Calculated properties

Q: What does r2SCAN+U give for orthorhombic CrMg14NiO16 [Pmmm, #47]?
A: The electrons per atom (filled shells, Ni 3d) is 8.3, the band centre from the valence band top (filled shells, Ni 3d) is -5.05 eV, the electrons per atom (filled shells, Cr 3d) is 4.5, the band centre from the valence band top (filled shells, Cr 3d) is -3.07 eV, the electrons per atom (filled shells, O 2p) is 5.5 and the band centre from the valence band top (filled shells, O 2p) is -5.83 eV.

Task: estimate the DFT (r2SCAN) result for HoBi2O4I [P4/mmm].
Answer: electrons per atom (filled shells, Ho 5d) 1.1, band centre from the valence band top (filled shells, Ho 5d) -3.41 eV, electrons per atom (filled shells, Bi 6s) 1.7, band centre from the valence band top (filled shells, Bi 6s) -8.69 eV, electrons per atom (filled shells, Bi 6p) 1.5 and band centre from the valence band top (filled shells, Bi 6p) -3.78 eV

Q: What does DFT (r2SCAN) give for Zr6RuIn [R-3]?
A: The electrons per atom (filled shells, In 5p) is 2.5 and the band centre from the Fermi level (filled shells, In 5p) is -2.27 eV.

Q: What does r2SCAN+rVV10 give for trigonal AlBrHgSe [P3m1, #156]?
A: The electrons per atom (filled shells, Hg 5d) is 10, the band centre from the valence band top (filled shells, Hg 5d) is -4.75 eV, the electrons per atom (filled shells, Al 3p) is 1.6, the electrons per atom (filled shells, Se 4p) is 4.6, the band centre from the valence band top (filled shells, Se 4p) is -3.60 eV and the electrons per atom (filled shells, Br 4p) is 5.4.

Task: estimate the DFT (r2SCAN) result for trigonal Co8La3Mg [P3m1, #156].
Answer: electrons per atom (filled shells, La 5d) 2.8, band centre from the Fermi level (filled shells, La 5d) -2.50 eV, electrons per atom (filled shells, La 4f) 0.3, band centre from the Fermi level (filled shells, La 4f) -1.64 eV, electrons per atom (filled shells, Co 3d) 7.8 and band centre from the Fermi level (filled shells, Co 3d) -2.32 eV

Q: What does r2SCAN+rVV10 give for tetragonal AuBi4Rh3Sr2 [P-4m2, #115]?
A: The electrons per atom (filled shells, Bi 6p) is 3.5 and the band centre from the Fermi level (filled shells, Bi 6p) is -3.31 eV.

Task: estimate the DFT (r2SCAN) result for PuPd5Al2 [I4/mmm].
Answer: electrons per atom (filled shells, Al 3p) 2.1 and band centre from the Fermi level (filled shells, Al 3p) -4.19 eV

Task: estimate the DFT (r2SCAN) result for AgIrF6 [C2/m].
Answer: electrons per atom (filled shells, Ag 4d) 9.8, band centre from the valence band top (filled shells, Ag 4d) -1.17 eV, electrons per atom (filled shells, Ir 5d) 6.1, band centre from the valence band top (filled shells, Ir 5d) -4.50 eV, electrons per atom (filled shells, F 2p) 5.5 and band centre from the valence band top (filled shells, F 2p) -4.48 eV

Task: estimate the DFT (r2SCAN) result for ZrTiFe [Imma].
Answer: electrons per atom (filled shells, Zr 4d) 3.2, band centre from the Fermi level (filled shells, Zr 4d) -1.54 eV, electrons per atom (filled shells, Ti 3d) 2.9, band centre from the Fermi level (filled shells, Ti 3d) -1.40 eV, electrons per atom (filled shells, Fe 3d) 6.8 and band centre from the Fermi level (filled shells, Fe 3d) -2.19 eV

Task: estimate the DFT (r2SCAN) result for tetragonal As2CdCe2O2V [P-4m2, #115].
Answer: electrons per atom (filled shells, Cd 4d) 9.9, band centre from the Fermi level (filled shells, Cd 4d) -9.70 eV, electrons per atom (filled shells, As 4s) 1.7, band centre from the Fermi level (filled shells, As 4s) -11.45 eV, electrons per atom (filled shells, As 4p) 4.1 and band centre from the Fermi level (filled shells, As 4p) -3.19 eV

Task: estimate the DFT (r2SCAN) result for Sc6PtZn5 [Cmmm].
Answer: electrons per atom (filled shells, Sc 3d) 2.1, band centre from the Fermi level (filled shells, Sc 3d) -1.81 eV, electrons per atom (filled shells, Pt 5d) 9.0, band centre from the Fermi level (filled shells, Pt 5d) -3.86 eV, electrons per atom (filled shells, Zn 3d) 9.9 and band centre from the Fermi level (filled shells, Zn 3d) -7.30 eV

Task: estimate the DFT (r2SCAN) result for orthorhombic Ag3In3Sc2 [Pmmm, #47].
Answer: electrons per atom (filled shells, Sc 3d) 1.9, band centre from the Fermi level (filled shells, Sc 3d) -1.58 eV, electrons per atom (filled shells, Ag 4d) 9.8, band centre from the Fermi level (filled shells, Ag 4d) -4.99 eV, electrons per atom (filled shells, In 5s) 1.2 and band centre from the Fermi level (filled shells, In 5s) -5.65 eV

Q: What does DFT (r2SCAN) give for monoclinic CuPtSe4 [P2/m, #10]?
A: The electrons per atom (filled shells, Cu 3d) is 9.6, the band centre from the Fermi level (filled shells, Cu 3d) is -3.24 eV, the electrons per atom (filled shells, Pt 5d) is 8.5, the band centre from the Fermi level (filled shells, Pt 5d) is -4.59 eV, the electrons per atom (filled shells, Se 4p) is 4.3 and the band centre from the Fermi level (filled shells, Se 4p) is -4.03 eV.

Q: What does r2SCAN+rVV10 give for orthorhombic Br6PY4 [Pbam, #55]?
A: The electrons per atom (filled shells, Y 4d) is 1.9, the band centre from the Fermi level (filled shells, Y 4d) is -3.50 eV, the electrons per atom (filled shells, P 3p) is 3.8, the band centre from the Fermi level (filled shells, P 3p) is -3.70 eV, the electrons per atom (filled shells, Br 4p) is 5.3 and the band centre from the Fermi level (filled shells, Br 4p) is -5.32 eV.

Task: estimate the DFT (r2SCAN) result for monoclinic ordered Hf2Se2.5S0.5 [C2/m, #12].
Answer: electrons per atom (filled shells, Hf 5d) 3.0, electrons per atom (filled shells, Se 4p) 4.5, band centre from the Fermi level (filled shells, Se 4p) -3.68 eV, electrons per atom (filled shells, S 3p) 4.3 and band centre from the Fermi level (filled shells, S 3p) -7.04 eV

Task: estimate the DFT (r2SCAN) result for monoclinic Al3Ca3Zn [C2/m, #12].
Answer: electrons per atom (filled shells, Zn 3d) 10, band centre from the Fermi level (filled shells, Zn 3d) -7.26 eV, electrons per atom (filled shells, Al 3p) 3.1 and band centre from the Fermi level (filled shells, Al 3p) -1.67 eV

Task: estimate the r2SCAN+rVV10 result for C12H13Br2N3Pd [P-1].
Answer: electrons per atom (filled shells, C 2p) 2.7, band centre from the valence band top (filled shells, C 2p) -5.07 eV, electrons per atom (filled shells, Br 4p) 5.5 and band centre from the valence band top (filled shells, Br 4p) -1.26 eV

Task: estimate the r2SCAN+rVV10 result for Ba3AlAs3 [Cmce].
Answer: electrons per atom (filled shells, Ba 5p) 6.0, band centre from the valence band top (filled shells, Ba 5p) -13.23 eV, electrons per atom (filled shells, Al 3p) 2.0, electrons per atom (filled shells, As 4s) 1.7, band centre from the valence band top (filled shells, As 4s) -9.57 eV and electrons per atom (filled shells, As 4p) 4.6

Q: What does DFT (r2SCAN) give for monoclinic F6Ge2Sr [C2/c, #15]?
A: The electrons per atom (filled shells, Ge 4s) is 1.6, the band centre from the valence band top (filled shells, Ge 4s) is -3.69 eV, the electrons per atom (filled shells, Ge 4p) is 1.0, the band centre from the valence band top (filled shells, Ge 4p) is -3.15 eV, the electrons per atom (filled shells, F 2p) is 5.6 and the band centre from the valence band top (filled shells, F 2p) is -3.88 eV.

Task: estimate the r2SCAN+rVV10 result for trigonal C12H24Br8Fe2N24Zn [P-3, #147].
Answer: electrons per atom (filled shells, Zn 3d) 10, band centre from the valence band top (filled shells, Zn 3d) -4.26 eV, electrons per atom (filled shells, Fe 3d) 6.0, band centre from the valence band top (filled shells, Fe 3d) -3.54 eV, electrons per atom (filled shells, C 2p) 2.9 and band centre from the valence band top (filled shells, C 2p) -5.39 eV

Task: estimate the DFT (r2SCAN) result for monoclinic InNa2O4Sc [P2/m, #10].
Answer: electrons per atom (filled shells, Sc 3d) 1.2, band centre from the valence band top (filled shells, Sc 3d) -2.07 eV, electrons per atom (filled shells, In 5s) 0.6, band centre from the valence band top (filled shells, In 5s) -4.39 eV, electrons per atom (filled shells, In 5p) 0.7 and band centre from the valence band top (filled shells, In 5p) -2.65 eV

Task: estimate the r2SCAN+rVV10 result for monoclinic CsSe4TiY [P2_1/m, #11].
Answer: electrons per atom (filled shells, Cs 5p) 6.0, band centre from the valence band top (filled shells, Cs 5p) -7.83 eV, electrons per atom (filled shells, Y 4d) 1.7, electrons per atom (filled shells, Ti 3d) 2.7, band centre from the valence band top (filled shells, Ti 3d) -1.86 eV and electrons per atom (filled shells, Se 4p) 4.7

Q: What does r2SCAN+U give for monoclinic Cu2O7PV [Cm, #8]?
A: The electrons per atom (filled shells, Cu 3d) is 9.1, the band centre from the valence band top (filled shells, Cu 3d) is -3.12 eV, the electrons per atom (filled shells, V 3d) is 2.9, the band centre from the valence band top (filled shells, V 3d) is -3.50 eV, the electrons per atom (filled shells, P 3p) is 1.0 and the band centre from the valence band top (filled shells, P 3p) is -5.26 eV.

Task: estimate the DFT (r2SCAN) result for orthorhombic InNb12Pd3 [Pmmm, #47].
Answer: electrons per atom (filled shells, Nb 4d) 4.2, band centre from the Fermi level (filled shells, Nb 4d) -2.07 eV, electrons per atom (filled shells, Pd 4d) 9.0, band centre from the Fermi level (filled shells, Pd 4d) -4.01 eV, electrons per atom (filled shells, In 5s) 1.0 and band centre from the Fermi level (filled shells, In 5s) -6.76 eV